DFT results

Task: estimate the DFT (r2SCAN) result for InWTiC [P63mc].
Answer: unit cell volume 116.6 Å³ and number of atoms in the cell 8